crystal & symmetry & method & remark & magnetic moment [μB per atom] \\
\hline
Mn3Se2S4 & P3m1 & DFT (r2SCAN) & the magnetic order is undecided & 1.00 \\